{"formula": "HgZnS₂", "sg": "Cm", "xc": "r2SCAN", "static dielectric constant": 14.4}
{"formula": "Li₂SiS₃", "sg": "Cmc2₁", "case": "at 6 GPa", "xc": "r2SCAN+D3(BJ)", "static dielectric constant": 6.3}